First-principles data

Dy5B2C5 (P4/ncc) / r²SCAN / C11 242 GPa / C12 56.7 GPa / C13 57.0 GPa / C33 246 GPa / C44 59.3 GPa / C66 93.6 GPa
MnNa2GeCl6 (R3) / r2SCAN+U shifted to the HSE06 gap / long-wavelength index of refraction 1.87 / ε_inf 3.51 / n(589 nm) 1.93 / long-wavelength Δn 0.001 / birefringence value (Δn) at λ = 589 nm 0.001 / Abbe number (νd) 21
NpTl4O5 (I4/m) / r2SCAN+U / magnetic moment per atom 0.00 μB/atom
BeZn3Te4 (P-43m), Te self-interstitial / r2SCAN+rVV10 with HSE06 band edges / zero-phonon transition energy for hole capture by the q = -2 defect 1.87 eV / reorganisation energy λ for hole capture by a centre of charge -2 0.61 eV / avg. phonon energy (h⁺ capture at q = -2) 13 meV / Huang–Rhys factor (lower bound) for hole capture in the -2 charge state 45.7 / classical hole capture barrier from the configuration coordinate diagram (initial charge -2) 0.65 eV / Eem (radiative h⁺ capture, initial charge -2) 1.26 eV
SnHfS4 (Cm) / rVV10 / average volume per atom 23.4 Å^3/atom
BiSb3Te6 (Cm), T/K = 300 / r2SCAN+rVV10 / median group speed of heat-carrying modes in the direction of best heat conduction 1.1 km/s / median lifetime of heat-carrying phonons along the direction of highest thermal conductivity 14 ps
Pb2SiAs (P-3m1) / optB86b-vdW / average volume per atom 27.2 Å^3/atom
cesium tetraperoxotantalate (I-42m) / r²SCAN / hole effective mass mh* in the (001) plane 6.4 m_e
Ca2FeVO6 (P21/c) / r2SCAN+U / electron DOS effective mass 3.3 m_e / effective density of states in the conduction band at 300 K 1.5e+20 per cm³ / CB1–CB2 separation within the CBM spin channel 0.00 eV / hole effective mass 3.4 m_e / valence-band density-of-states effective mass 2.8 m_e / effective valence band density of states (300 K) 1.2e+20 per cm³
PrAgPb (P63mc), (10-10) surface, ending in half a plane of Pr over AgPb / r²SCAN / E_vac − EF 2.31 eV
Cs2Sr(N3)4 (Cmcm) / r²SCAN / c-axis electron effective mass 1.4 m_e / me*[100] 2.4 m_e / electron effective mass along b 18 m_e
aluminum nitride / HSE (remark: the highest of several in any direction) / zone-center LO phonon frequency 930 cm^-1 [observed: zone-centre LO phonon 893 cm⁻¹ (single crystal, 298 K, A1, Raman spectroscopy)]
Ba8Pd8O23 (P-1) / r²SCAN (remark: the magnetic order is undecided) / maximum local magnetic moment 0.19 Bohr magnetons / magnetization 0.00 T / min(E_non-FM) − EFM 0.0 meV per magnetic atom
NbScGe (I4/mmm) / r²SCAN / bulk modulus 119 GPa
aluminum antimonate (Cmmm), conduction electrons / HSE06 + spin-orbit coupling / maximum PF/τ at 300 K 2.4 ×10¹⁰ W/(m K² s) / maximum PF/τ at 600 K 6.6 ×10¹⁰ W/(m K² s) / maximum PF/τ at 900 K 12 ×10¹⁰ W/(m K² s)
double perovskite UNiSr2O6 / HSEsol / E_f -2.95 eV/atom
Pd2La2Si (Immm) / r²SCAN / La-5d N(EF) per eV per La atom 0.39 / La-4f N(EF) per eV per La atom 0.050 / Pd-4d N(EF) per eV per Pd atom 0.11 / Si-3p N(EF) per eV per Si atom 0.20
ordered SnTeSe0.5S0.5 (Pm) / r²SCAN / average volume per atom 30.0 Å^3/atom
SnBi2O4 (P1) / r2SCAN+rVV10 / calculated density 8.42 g/cm3 / energy above the lowest-energy combination of other phases 71 meV per atom / cohesion energy 4.28 eV/atom
ZrPtBa3Se4S2 (Cc), substitutional K on the Ba site / the study of a defect (r2SCAN, along one configuration coordinate) / room-temperature linewidth of the acceptor emission band 0.33 eV / HR factor of the defect 16.7
silicon, pair made of substitutional Sb and interstitial Cl / HSE (remark: Sb_Si–Cl_i(+2) is lower with its parts further apart; shallow levels aren't counted) / most positive stable charge state 2 e
amorphous Hf-Si-Al-O (cation ratio Hf:Si:Al = 51:38:11) / r2SCAN+rVV10 (remark: a learned potential made the glass) / mass density (ρ) 6.00 g/cm3
TiFeIrAl (F-43m) / r²SCAN / mean Ti Bader volume 8.6 Å³ / mean Fe Bader volume 14.1 Å³ / mean Ir Bader volume 24.9 Å³ / mean Al Bader volume 5.0 Å³
La5Zn4Ge (P4/mmm) / r²SCAN / density of states at the Fermi energy 0.93 per eV per atom